DFT results

With r²SCAN, we obtain for CeRuPO (No. 129) a bare Drude plasma energy of 1.85 eV, a lowest principal unscreened plasma frequency of 0.89 eV, a lowest plasmon frequency of 16.48 eV, a solar absorptance of an opaque sample of 58 %, a VLT (10 nm film) of 40 % and a hyperbolic window width of 0.00 eV.

Calculations on the Ag-Ga-Al compound Ag₃Ga₂Al₄ (No. 2) with r²SCAN yield a bare Drude plasma energy of 7.82 eV, a lowest principal unscreened plasma frequency of 7.19 eV, a lowest plasmon frequency of 14.16 eV, a plasmonic quality factor −ε1/ε2 at 633 nm of 1.2, a solar absorptance of an opaque sample of 17 % and a VLT (10 nm film) of 15 %.

Calculations on Rh2CrGe (Fm-3m) with r²SCAN yield a bare Drude plasma energy of 3.11 eV, a lowest plasmon frequency of 16.08 eV, a solar absorptance of an opaque sample of 49 %, a VLT (10 nm film) of 21 % and an average interband dielectric loss factor ε″ over the 800–2500 nm band of 29.

Calculations on the Sr-In-Ga compound SrIn₃Ga (No. 107) with r²SCAN yield a bare Drude plasma energy of 4.30 eV, a lowest principal unscreened plasma frequency of 2.82 eV, a lowest plasmon frequency of 11.32 eV, a plasmonic quality factor −ε1/ε2 at 633 nm of 0.02, a solar absorptance of an opaque sample of 36 % and a VLT (10 nm film) of 14 %.

With r²SCAN, we obtain for EuPb3 (Pm-3m) a bare Drude plasma energy of 3.84 eV, a lowest principal unscreened plasma frequency of 3.74 eV, a lowest plasmon frequency of 12.53 eV, a plasmonic quality factor −ε1/ε2 at 633 nm of 1.5, a solar absorptance of an opaque sample of 22 % and a VLT (10 nm film) of 21 %.

With r²SCAN, we obtain for tantalum niobium germanide (TaNb₁₄Ge) (No. 123) a bare Drude plasma energy of 5.59 eV, a lowest plasmon frequency of 11.55 eV, a plasmonic quality factor −ε1/ε2 at 633 nm of 0.43, a solar absorptance of an opaque sample of 33 %, a VLT (10 nm film) of 22 % and a hyperbolic window width of 0.00 eV.

Calculations on scandium ruthenium rhodium silicide (Sc₃RuRh₂Si₃) (No. 38) with r²SCAN yield a bare Drude plasma energy of 4.47 eV, a lowest principal unscreened plasma frequency of 1.61 eV, a lowest plasmon frequency of 18.14 eV, a solar absorptance of an opaque sample of 43 %, a VLT (10 nm film) of 30 % and a hyperbolic window width of 0.88 eV.

Calculations on MgAu6In (Amm2) with r²SCAN yield a bare Drude plasma energy of 7.28 eV, a lowest principal unscreened plasma frequency of 6.81 eV, a plasmonic quality factor −ε1/ε2 at 633 nm of 2.4, a solar absorptance of an opaque sample of 20 %, a VLT (10 nm film) of 42 % and a hyperbolic window width of 0.00 eV.

With r²SCAN, we obtain for the Ti-Ta-Ni compound TiTaNi₆ (No. 187) a bare Drude plasma energy of 3.04 eV, a lowest principal unscreened plasma frequency of 2.45 eV, a lowest plasmon frequency of 15.72 eV, a solar absorptance of an opaque sample of 39 %, a VLT (10 nm film) of 9 % and a hyperbolic window width of 0.16 eV.

With r²SCAN, we obtain for the Mo-Mn compound Mo₃Mn (No. 223) a bare Drude plasma energy of 2.47 eV, a lowest plasmon frequency of 11.07 eV, a plasmonic quality factor −ε1/ε2 at 633 nm of 0.23, a solar absorptance of an opaque sample of 32 %, a VLT (10 nm film) of 12 % and an average interband dielectric loss factor ε″ over the 800–2500 nm band of 80.

With r2SCAN+rVV10, we obtain for Hf4SnTe5 (C2/m) a bare Drude plasma energy of 3.21 eV, a lowest principal unscreened plasma frequency of 1.98 eV, a lowest plasmon frequency of 17.58 eV, a solar absorptance of an opaque sample of 57 %, a VLT (10 nm film) of 38 % and a hyperbolic window width of 0.18 eV.

With r²SCAN, we obtain for Ca₂Ru₂BP₂ (No. 12) a bare Drude plasma energy of 3.68 eV, a lowest principal unscreened plasma frequency of 1.59 eV, a lowest plasmon frequency of 17.30 eV, a solar absorptance of an opaque sample of 55 %, a VLT (10 nm film) of 35 % and a hyperbolic window width of 0.34 eV.

Calculations on Fr3ZnF6 (Fm-3m) with r²SCAN yield a bare Drude plasma energy of 1.49 eV, a lowest plasmon frequency of 0.96 eV, an optical transparency window width ΔE above the plasmon of 0.11 eV, a solar absorptance of an opaque sample of 86 %, a VLT (10 nm film) of 94 % and an average interband dielectric loss factor ε″ over the 800–2500 nm band of 0.50.

With r²SCAN, we obtain for the Mg-Rh-Ir compound Mg₈Rh₂Ir (No. 12) a bare Drude plasma energy of 4.62 eV, a lowest principal unscreened plasma frequency of 4.19 eV, a lowest plasmon frequency of 13.25 eV, a plasmonic quality factor −ε1/ε2 at 633 nm of 0.33, a solar absorptance of an opaque sample of 40 % and a VLT (10 nm film) of 31 %.

With r²SCAN, we obtain for the Mg-Zr-Rh compound MgZrRh₂ (No. 225) a bare Drude plasma energy of 3.46 eV, a lowest plasmon frequency of 13.65 eV, a solar absorptance of an opaque sample of 42 %, a VLT (10 nm film) of 32 % and an average interband dielectric loss factor ε″ over the 800–2500 nm band of 52.

With r²SCAN, we obtain for the Ba-Au-Sn compound Ba₃Au₂Sn₇ (No. 65) a bare Drude plasma energy of 3.35 eV, a lowest principal unscreened plasma frequency of 2.09 eV, a lowest plasmon frequency of 11.23 eV, a plasmonic quality factor −ε1/ε2 at 633 nm of 0.37, a solar absorptance of an opaque sample of 37 % and a VLT (10 nm film) of 28 %.